Simulation summary

r2SCAN run on orthorhombic Er3Ga5 [Pnma, no. 62] finished: unit-cell volume = 649.6 Å³, number of formula units Z = 4, volume per atom = 20.30 Å³
r2SCAN run on TaNiB [P-3m1] finished: unit cell volume (6 atoms) = 70.20 Å³, volume per atom = 11.70 Å³